Calculated properties

Br₂CoCrS₂ (Pmm2), two-dimensional (2D) nanosheet, thickness of 2 layers; rVV10; cleavage energy: 0.35 J/m²
HfSSe (P3m1), sheet, 4 layers; PET-OMAD-S+D3(BJ) (machine-learned potential); cleavage energy: 0.70 J/m²